DFT results

Formula  Space group  Method  Effective magnetic moment of the free f ion at 300 K [Bohr magnetons]
YbPtIn  P-62m  the free ion's multiplets  4.5
U4Os7Si6  #229  the free ion's multiplets  3.7